* Rb2NiF4 (space group I4/mmm): r2SCAN linear response, mean field molecular-field Néel point from a linear-response calculation 258 K
* beta-sodium ferrite, transition: Néel: r2SCAN linear response, mean field molecular-field Néel point from a linear-response calculation 1435 K
* FeIr (space group Pm-3m), transition: Néel: PBE linear response, mean field molecular-field Néel point from a linear-response calculation 1003 K
* Li5Ni3O8 (space group Cm), transition: Néel: r2SCAN linear response molecular-field Néel point from a linear-response calculation 268 K, linear-response Curie–Weiss temperature Θ_CW -273 K, magnon band width W_mag (linear-response method) 78 meV, spin-wave speed c from linear-response exchange parameters 67.1 km/s
* Rb2CoPdF6 (space group P4/mmm): r2SCAN linear response, mean field molecular-field Néel point from a linear-response calculation 645 K
* ZnCoMnTe3 (space group Imm2), transition: Néel: r2SCAN linear response, mean field molecular-field Néel point from a linear-response calculation 309 K
* K2CuBr2Cl2 (space group Cmmm): r2SCAN linear response, mean field molecular-field Néel point from a linear-response calculation 54 K